[HISS] Sr2Ca2Si3GeN4 (Pm): cell volume = 193.5 Å³, number of formula units Z = 1, volume per atom = 16.13 Å³